compound  symmetry  case  theory  surface energy [J/m²]
BaNi2P2  I4/mmm, No. 139  (1 0 3) face, outermost layer Ni, subsurface BaP2  r2SCAN  0.71
NiSnP2S6  R3  (10-11) surface  r2SCAN+rVV10  0.21
LaZn4  I4/mmm, No. 139  (0 0 1) face  r2SCAN+rVV10  1.37
CaCuAuSi2  I-4m2, No. 119  (0 0 1) face, outermost layer half a plane of Ca, subsurface Si  r2SCAN  1.55
Gd5Ge3C  P6_3/mcm, No. 193  (11-20) face  r2SCAN  1.11
Ca2RuNbO7  Ima2, No. 46  (0 0 1) face  r2SCAN  1.19
ordered Ta0.5Nb0.5CuAl  Amm2, No. 38  (3 0 2) face  r2SCAN  2.47
Ca3Al3SbSi2O14  P321, No. 150  (10-10) face, outermost layer O, subsurface Ca  r2SCAN  1.20
La4ZnTe3  Pm-3m, No. 221  (1 0 0) face  r2SCAN+rVV10  0.63
scheelite-type barium tungstate  I4_1/a, No. 88  (1 0 1) face, outermost layer Ba, subsurface O  r2SCAN  0.56
Mg5Zn2O7  Cmc2_1, No. 36  (1 1 0) face  r2SCAN  1.37
Li5BO4  Pmmn, No. 59  (2 0 1) face  r2SCAN  0.76